Simulation summary

Crystal; Space group; Theory; Result
tetragonal Mn₂RuRh; P4/mmm, tetragonal; r²SCAN; Rh quadrupolar asymmetry parameter ηQ 0.00
rhombohedral Ba₂Pt₆SnB; R3̄m, rhombohedral; r²SCAN; "Ba quadrupolar asymmetry parameter ηQ 0.00; electric field gradient Vzz at Sn -20.0 ×10²¹ V/m²; Sn quadrupolar asymmetry parameter ηQ 0.00"
hexagonal CaPt₃AuB; P6/mmm, hexagonal; r²SCAN; B quadrupolar asymmetry parameter ηQ 0.00
Ni3VTe4; P-43m; r²SCAN; Te quadrupolar asymmetry parameter ηQ 0.00
BaSr2Ge; Cmcm; r²SCAN; "Ba quadrupolar asymmetry parameter ηQ 0.49; Sr quadrupolar asymmetry parameter ηQ 0.82"